Computed values

Compound  Space group  Theory  Remark  Result
NiCo₂Sn₂  #187  PET-OMat-S (machine-learned potential)  not the ground state  unit cell volume 78.56 Å³; number of formula units Z 1
MgZn₂Cl₆  #12  HSE06+D3(BJ)  -  cell volume V (18 atoms) 378.4 Å³; volume per atom 21.02 Å³
Pb2Mg2S3Se  R-3m  DFT-LDA  doubtful: the cell isn't fully relaxed  volume of the unit cell (hexagonal axes, 24 atoms) 517.2 Å³; volume per atom 21.55 Å³
W2CoAg  Pmm2  GGA-PBEsol  -  unit-cell volume (4 atoms) 57.29 Å³
TaV2MoP4  Pmm2  HSE06 hybrid DFT  -  unit cell volume (8 atoms) 111.0 Å³
LiHf₈Ti₁₆C₁₆S₁₂  #160  r2SCAN meta-GGA  -  cell volume (hexagonal axes, 159 atoms) 2164 Å³
Nb2GaC MAX phase  P63/mmc  OFR2  -  unit cell volume 114.0 Å³; number of formula units Z 2; volume per atom 14.26 Å³
Hg5SSe3Te  R3m  r2SCAN meta-GGA  -  volume of the unit cell (hexagonal axes) 899.0 Å³; number of formula units Z 3; volume per atom 29.97 Å³